{"compound": "M-type holmium tantalate", "system": "Ti_Ta, in the growth regime where the defect forms most readily", "method": "r²SCAN with HSE06 band edges", "defect formation energy at mid-gap [eV]": -0.23}
{"compound": "Rb2PdF3I", "space_group": "Amm2", "method": "PET-MAD-S 1.6+D3(BJ) (machine-learned potential)", "K0 [GPa]": 27}
{"compound": "epsilon-AuSn2(001)", "system": "Sn-terminated, with Au beneath", "method": "DFT-r2SCAN", "mean of the two principal surface stresses (tension positive) [N/m]": 0.1}
{"compound": "MnNi6Rh2", "space_group": "C2/m", "method": "DFT-r2SCAN", "second-order elastic constant C46 [GPa]": -0.4}
{"compound": "Mo6Fe3RhN2", "space_group": "P21", "method": "DFT-r2SCAN", "g(EF) [per eV per atom]": 0.66}
{"compound": "usovite (Ba2CaMgAl2F14)", "method": "DFT-r2SCAN", "effective mass of holes in the b direction [m_0]": 5.5, "hole effective mass along the a axis [m_0]": 10}
{"compound": "Sr5Pt2In", "space_group": "I4/mcm", "method": "DFT-r2SCAN", "interband ε2 at 0.5 eV": 48, "interband ε2 at 0.75 eV": 31, "interband ε2 at 1 eV": 21, "interband ε2 at 1.25 eV": 21, "interband ε2 at 1.5 eV": 20, "interband ε2 at 2 eV": 14}
{"compound": "Pd6As", "space_group": "P4/mmm", "method": "DFT-r2SCAN", "second-order elastic constant C11 [GPa]": 216, "second-order elastic constant C12 [GPa]": 150, "second-order elastic constant C13 [GPa]": 141, "second-order elastic constant C33 [GPa]": 222, "second-order elastic constant C44 [GPa]": 58.2, "second-order elastic constant C66 [GPa]": 73.3}
{"compound": "Y4Te3Se2S2", "space_group": "C2/m", "method": "r²SCAN+rVV10", "E_hull [meV/atom]": 13, "atomization energy per atom [eV atom⁻¹]": 5.22, "density ρ [g/cm^3]": 5.08, "E_form (SOC) [eV atom⁻¹]": -1.904}
{"compound": "Lu2SiO5", "space_group": "P21/c", "method": "DFT-r2SCAN", "vibrational free energy at 50 K [meV/atom]": 75, "vibrational free energy at 100 K [meV/atom]": 74, "vibrational free energy at 200 K [meV/atom]": 65, "vibrational free energy at 298 K [meV/atom]": 49, "vibrational free energy at 600 K [meV/atom]": -35, "vibrational free energy at 1000 K [meV/atom]": -199}
{"compound": "Ba6Pt2S", "space_group": "R-3", "method": "DFT-r2SCAN", "width of the hyperbolic frequency range [eV]": 0.00, "interband ε2 averaged over 800–2500 nm": 15}
{"compound": "Nb4Co4Ga2BiSb", "space_group": "I-4", "method": "DFT-PBEsol", "wavenumber of the lowest-lying optical phonon at the Brillouin zone centre (negative if imaginary) [1/cm]": 95.55}